Simulation summary

| Formula | Space group | Theory | Optical absorption per unit volume of a small spherical particle in water between 400 and 700 nm [μm²/μm³] | Optical absorption per unit volume of a small spherical particle in water between 700 and 1350 nm [μm²/μm³] |
|---|---|---|---|---|
| tetragonal Y₅MgAl₄ | #123 | r2SCAN | 14 | 3.1 |
| hexagonal Sr₂NiCuSb₂ | #187 | r2SCAN+rVV10 | 16 | 9.8 |
| tetragonal Zr₃Mo₄ | #139 | r2SCAN | 10 | 4.0 |
| tetragonal Sr₂CaPt₄Sb₃ | #115 | r2SCAN | 20 | 8.1 |
| monoclinic Y₄Bi₂AsSe | #10 | r2SCAN+rVV10 | 11 | 6.0 |
| tetragonal Ti₃PdN | #140 | r2SCAN | 14 | 4.6 |
| orthorhombic LaPd | #63 | r2SCAN | 19 | 7.8 |
| tetragonal Mn₆AlSi | #123 | r2SCAN | 12 | 5.1 |